PBEsol predicts that Sn6GeSi5 in P3m1 has a cell volume V of 324.5 Å³ and a number of atoms in the cell of 12.